potassium lithium aluminum hydride K2LiAlH6 (Fm-3m), under 3 GPa pressure; PET-OMat-S (machine-learned potential); V/N 11 A^3/atom
lanthanum nickel palladium silicide La2NiPdSi4 (Amm2); DFT-r2SCAN; V/N 19 A^3/atom